First-principles data

- Ga6AsP5 [R3]: MS2 cell volume (hexagonal axes, 36 atoms) 758.6 Å³
- alpha-scandium: LDA cell volume 45.03 Å³, number of atoms in the cell 2